First-principles data

r2SCAN run on trigonal Ag3CoC6N6 [P-31m] finished: Ag-projected ⟨ω_ph⟩ = 94 cm^-1, Co-projected ⟨ω_ph⟩ = 357 cm^-1, C-projected ⟨ω_ph⟩ = 742 cm^-1, N-projected ⟨ω_ph⟩ = 556 cm^-1
r2SCAN+U run on CsMn2V2O7Cl [Pma2] finished: Cs-projected ⟨ω_ph⟩ = 46 cm^-1, Mn-projected ⟨ω_ph⟩ = 170 cm^-1, V-projected ⟨ω_ph⟩ = 413 cm^-1, O-projected ⟨ω_ph⟩ = 420 cm^-1, Cl-projected ⟨ω_ph⟩ = 144 cm^-1
r2SCAN run on monoclinic Mn2Ag2GeS6 [C2/m] finished: Ag-projected ⟨ω_ph⟩ = 70 cm^-1, Mn-projected ⟨ω_ph⟩ = 183 cm^-1, Ge-projected ⟨ω_ph⟩ = 167 cm^-1, S-projected ⟨ω_ph⟩ = 240 cm^-1
r2SCAN run on NbSiO4 [I41/amd] finished: Nb-projected ⟨ω_ph⟩ = 253 cm^-1, Si-projected ⟨ω_ph⟩ = 595 cm^-1, O-projected ⟨ω_ph⟩ = 512 cm^-1
r2SCAN+rVV10 run on rhombohedral In6Se3S2 [R-3m] finished: In-projected ⟨ω_ph⟩ = 83 cm^-1, Se-projected ⟨ω_ph⟩ = 121 cm^-1, S-projected ⟨ω_ph⟩ = 164 cm^-1
r2SCAN+U run on R-MnO2 finished: Mn-projected ⟨ω_ph⟩ = 342 cm^-1, O-projected ⟨ω_ph⟩ = 502 cm^-1
r2SCAN run on Pr2Ta2O7Cl2 [C2/m] finished: Pr-projected ⟨ω_ph⟩ = 142 cm^-1, Ta-projected ⟨ω_ph⟩ = 185 cm^-1, O-projected ⟨ω_ph⟩ = 435 cm^-1, Cl-projected ⟨ω_ph⟩ = 194 cm^-1
r2SCAN+U run on orthorhombic NiBaF4 [Cmc21] finished: Ba-projected ⟨ω_ph⟩ = 99 cm^-1, Ni-projected ⟨ω_ph⟩ = 234 cm^-1, F-projected ⟨ω_ph⟩ = 266 cm^-1